BiCa$_4$PO (space group I4mm, tetragonal) was studied in r²SCAN, where its average self-force constant of Ca equals 88 N/m, its average self-force constant of Bi equals 80 N/m, its average self-force constant of P equals 73 N/m and its average self-force constant of O equals 128 N/m.